Computed values

r²SCAN+rVV10 run on Sb2SeSI2 in Pm finished: hull distance = 34 meV per atom, cohesive energy per atom = 2.72 eV per atom, density = 5.17 g/cm³, ΔH_f (incl. SOC) = -0.325 eV per atom
r²SCAN+rVV10 run on K2Pa2UTe6 in C2/m finished: hull distance = 39 meV per atom, cohesive energy per atom = 4.46 eV per atom, density = 6.08 g/cm³, ΔH_f (incl. SOC) = -1.125 eV per atom
r2SCAN meta-GGA run on magnesium technetium hydride (Mg3TcH7) in P63/mmc finished: hull distance = 0.0 meV per atom, cohesive energy per atom = 2.87 eV per atom, density = 2.82 g/cm³
r2SCAN meta-GGA run on BaScF5 in C2/c finished: hull distance = 32 meV per atom, cohesive energy per atom = 5.74 eV per atom, density = 4.83 g/cm³
r²SCAN+rVV10 run on C7H3O2N2Cl in P-1 finished: hull distance = 528 meV per atom, cohesive energy per atom = 5.14 eV per atom, density = 1.69 g/cm³
r2SCAN meta-GGA run on CaAl2O(BO3)2 in R32 finished: hull distance = 28 meV per atom, cohesive energy per atom = 6.52 eV per atom, density = 2.41 g/cm³
r2SCAN meta-GGA run on La4O4Se3 in Amm2 finished: hull distance = 0.0 meV per atom, cohesive energy per atom = 6.28 eV per atom, density = 6.10 g/cm³ [experiment: density = 6.1 g/cm³ (single crystal, X-ray diffraction)]
r²SCAN+U run on sodium barium plutonium oxide (NaBa3Pu2O9) in P1 finished: hull distance = 41 meV per atom, density = 7.31 g/cm³